Simulation summary

crystal; symmetry; case; method; mean lattice thermal conductivity at 300 K by the Boltzmann equation in r2SCAN [W/(m K)]; lattice thermal conductivity in its worst direction at 300 K by the Boltzmann equation in r2SCAN [W/(m K)]; ratio of the best direction's lattice thermal conductivity to the worst's at 300 K by the Boltzmann equation in r2SCAN; mean width of the phonons, as a share of their frequency, at 300 K by the Boltzmann equation in r2SCAN [%]; share of the lattice thermal conductivity that is tunnelling between modes at 300 K by the Boltzmann equation in r2SCAN [%]; lattice thermal conductivity in r2SCAN at 300 K in grains of 20 nm [W/(m K)]
O2Pt; Fd-3m, cubic; temperature: 300, grain: 20; Boltzmann equation in r²SCAN; 95.15; 95.15; 1.00; 0.2; 1; 9.5